| crystal | space group | functional | specific heat at constant volume at 298 K [kJ/(kg K)] |
|---|---|---|---|
| BaB5O7F3 | Cmc21 | r2SCAN meta-GGA | 0.616 |
| InAlS3 | Cmc21 | r2SCAN+rVV10 | 0.460 |